According to r2SCAN+rVV10, In₂Se₆Ta₂Ti (C2/m) has a states at Fermi level with spin-orbit coupling of 0.32 per eV per atom.

According to DFT-r2SCAN, MgPtZn₁₁ (C2/m) has a states at Fermi level with spin-orbit coupling of 0.29 per eV per atom and a cohesive energy with spin-orbit coupling of 1.91 eV/atom.

According to DFT-r2SCAN, HfIr₂Si₂ (P4/nmm) has a states at Fermi level with spin-orbit coupling of 0.45 per eV per atom and a cohesive energy with spin-orbit coupling of 6.53 eV/atom.

At the DFT-r2SCAN level, Ti2Co2Ir2ZnAl (P-4m2) shows a states at Fermi level with spin-orbit coupling of 0.31 per eV per atom and a cohesive energy with spin-orbit coupling of 5.27 eV/atom.

At the DFT-r2SCAN level, AlPtTa₆ (Pm3̄) shows a states at Fermi level with spin-orbit coupling of 0.91 per eV per atom and a cohesive energy with spin-orbit coupling of 7.07 eV/atom.

At the DFT-r2SCAN level, ordered Ag₂Te₀.₅S₀.₅ (Imma) shows a states at Fermi level with spin-orbit coupling of 0.011 per eV per atom.

According to DFT-r2SCAN, Au3Ge2 (P-1) has a states at Fermi level with spin-orbit coupling of 0.31 per eV per atom.

According to DFT-r2SCAN, AgHf₂Ti (P4/mmm) has a states at Fermi level with spin-orbit coupling of 0.80 per eV per atom.